Computed values

We ran r2SCAN+U+rVV10 on RbCu₂MoBr₈ (rubidium copper molybdenum bromide) in P1̄ and found that its total magnetic moment per atom is 0.00 μB per atom.

When the complex formed by a Ca atom occupying a Hf lattice site and a Nb atom occupying a Hf lattice site in monoclinic HfO₂ in P2₁/c is calculated with HSE06, the spin magnetic moment in the -1 charge state is 0 Bohr magnetons, the spin magnetic moment in the -2 charge state is 1 Bohr magnetons and the spin magnetic moment in the -3 charge state is 2 Bohr magnetons.

We ran r2SCAN+U on ZnCrAsO6 in P42nm and found that its main component V_zz of the EFG tensor at Zn is -3.41 ×10²¹ V/m², its EFG asymmetry parameter η at the Zn site is 0.18, its absolute value of eQV_zz/h at the zinc nucleus is 10.1 MHz, its Zn NQR frequency ν_NQR (highest line) is 3.00 MHz, its main component V_zz of the EFG tensor at Cr is 5.27 ×10²¹ V/m² and its EFG asymmetry parameter η at the Cr site is 0.34.

We ran r2SCAN on Sc3Mg7 in C2/m and found that its elastic constant C46 is -9.8 GPa.

When ZnAuO₂ (zinc gold oxide) in R3̄m is calculated with r2SCAN, the unscreened free-carrier plasma energy ħω_p is 4.92 eV, the lowest unscreened intraband plasma energy over electric-field directions is 4.01 eV, the lowest bulk plasmon energy is 2.17 eV, the width of the transparent region above the plasmon frequency is 0.00 eV, the plasmonic FOM (−Re ε/Im ε) at 633 nm is 1.3 and the percentage of solar radiation absorbed by an opaque slab is 44 %.

When As2 O3 in C2 is calculated with HSE06, the calculated direct band gap is 5.01 eV and the calculated band gap in the presence of spin-orbit coupling is 4.52 eV. In the lab, As2 O3 (monoclinic, P21/c) shows a band gap of 4.0 eV. In the lab, As2 O3 (phase not stated) shows a band gap of 4.0 eV (approximate value).

We ran r2SCAN+rVV10 on Ba3SnS5 in I4/mcm and found that its K/G is 1.66, its longitudinal sound velocity is 4.06 km s⁻¹, its transverse acoustic velocity is 2.35 km s⁻¹, its average sound velocity is 2.61 km s⁻¹, its θ_D is 255 K and its minimum lattice contribution to the thermal conductivity is 0.53 W/m-K.

When As1 B1 Ga2 N2 in Imm2 is calculated with PBEsol, the CBM effective mass is 0.17 m₀.

We ran HSE06 on a randomly mixed alloy of (YₓGd₁₋ₓ)₂O₃ (x = 0.375) in Ia3̄ and found that its calculated E_gap is 5.28 eV.

When Rb₃UF₇ (rubidium uranium fluoride) in Cm is calculated with r2SCAN+U, the total magnetic moment per atom is 0.18 μB per atom.

When Ge2 Li3 Pa1 Se6 in C2/m is calculated with r2SCAN, the electron effective mass at 8° from the a axis is 29 m₀ and the electron effective mass along [010] is 30 m₀.

We ran HSE06+SOC on holes in BaIn₂O₄ (barium indium oxide) in P2₁/m and found that its thermopower at 900 K for a doping level of 1e+18 cm⁻³ is 872 μV/K, its thermopower at 900 K for a doping level of 1e+19 cm⁻³ is 674 μV/K, its thermopower at 900 K for a doping level of 1e+20 cm⁻³ is 476 μV/K and its thermopower at 900 K for a doping level of 1e+21 cm⁻³ is 280 μV/K.

When HfNiRhIr intermetallic in Pmmm is calculated with r2SCAN, the volume is 14.4 Å³ per atom.

When amorphous Zn-Sn-Al-O (cation ratio Zn:Sn:Al = 61:32:7) is calculated with r2SCAN+rVV10 (remark: a learned potential made the glass), the glass-limit thermal conductivity at 300 K from Cahill's formula is 0.98 W/m-K, the Cahill–Pohl κ_min in the high-temperature limit is 1.1 W/m-K, the longitudinal sound velocity v_l is 5.31 km s⁻¹ and the transverse speed of sound is 2.64 km s⁻¹.

We ran r2SCAN+rVV10 on Pu4PI5 in C2/m and found that its formation energy relative to the convex hull is 19 meV per atom, its cohesive energy of the solid is 3.93 eV atom⁻¹, its crystal density is 7.83 g/cm³ and its formation energy E_f calculated with spin–orbit coupling (SOC) is -1.285 eV atom⁻¹.

When ZrZn₅ intermetallic in Cmmm is calculated with HSE06, the softest optical mode frequency at q = 0 (negative if unstable) is 88.71 cm⁻¹.